Simulation summary

formula & space group & theory & result \\
\hline
CrVZrN3 & P3m1 & PET-OMat-S (machine-learned potential) & unit cell volume (Z = 1) 59.15 Å³; volume per atom 9.858 Å³ \\
rhombohedral Sr$_3$SnS (strontium tin sulfide) & No. 167 & r²SCAN & volume of the unit cell (hexagonal axes, 30 atoms) 1065 Å³ \\
orthorhombic TiCu$_5$Ag$_3$ intermetallic & No. 44 & PET-OMat-S (machine-learned potential) & volume of the conventional unit cell (Z = 2) 260.1 Å³; volume per atom 14.45 Å³ \\
tetragonal Sr$_2$CrCoO$_6$ (strontium chromium cobalt oxide) & No. 123 & SevenNet-0 (machine-learned potential) & unit cell volume (Z = 1) 117.6 Å³; volume per atom 11.76 Å³ \\
rhombohedral InGaSe$_2$ (indium gallium selenide) & No. 160 & PET-OMAD-S+D3(BJ) (machine-learned potential) & volume of the conventional unit cell (hexagonal axes) 300.2 Å³; number of formula units Z 3 \\
monoclinic Cd$_3$SSe$_3$TeZn$_2$ & No. 8 & r²SCAN & volume of the unit cell (20 atoms) 531.4 Å³; volume per atom 26.57 Å³ \\
monoclinic Y$_2$LuScO$_6$ (yttrium lutetium scandium oxide) & No. 14 & r2SCAN+D3(BJ)-ATM & unit cell volume 255.8 Å³; number of formula units Z 2; volume per atom 12.79 Å³ \\
trigonal Al$_2$NP & No. 164 & rVV10 & volume of the conventional unit cell (4 atoms) 48.62 Å³ \\